First-principles data

PbFe2(P2O7)2 [P-1]
functional: r2SCAN+U
CBM effective mass: 13.00 mₑ

SrZrSiO5 [C2/c]
functional: r²SCAN
CBM effective mass: 1.40 mₑ

lithium chromium hydride Li3CrH6 [C2/m]
functional: r²SCAN
remark: doubtful
CBM effective mass: 1.26 mₑ

bismuth magnesium vanadium oxide BiMgVO5 [P2_1/c]
functional: r²SCAN
CBM effective mass: 4.80 mₑ

potassium cerium bismuth sulfide K3CeBi2S6 [C2/m]
functional: r2SCAN+rVV10
CBM effective mass: 1.20 mₑ

Sn3Br2I4 [P-3m1]
functional: vdW-DF-cx
CBM effective mass: 0.39 mₑ

ordered CaZnSe0.5S1.5 [C2]
functional: r²SCAN
CBM effective mass: 0.28 mₑ

GdVO4 [P4/nbm]
functional: r²SCAN
CBM effective mass: 1.50 mₑ

SrLaS2F [P4/nmm]
functional: r²SCAN
CBM effective mass: 0.48 mₑ

Sn6S3TeSe2 [Cm]
functional: BLYP
remark: doubtful: it relaxed to a cell whose proportions differ from the given one's by over 8%
CBM effective mass: 0.25 mₑ

CuB2C8N8 [C2/m]
functional: r2SCAN+rVV10
CBM effective mass: 17.00 mₑ

MgSbS2I [C2/m]
functional: PBEsol
CBM effective mass: 0.34 mₑ

ordered In0.625Ga0.375Se [P3m1]
functional: PBEsol+D3(BJ)
CBM effective mass: 0.09 mₑ

lead aluminum tantalum oxide Pb2AlTaO6 [R-3]
functional: AM05
CBM effective mass: 0.26 mₑ

PbAl2Si2O8 [C2/c]
functional: r²SCAN
CBM effective mass: 1.10 mₑ

tetragonal TiCaO3 perovskite, ε_[110] = -1.5%, uniaxial
functional: r2SCAN+D3(BJ)
remark: doubtful
CBM effective mass: 0.89 mₑ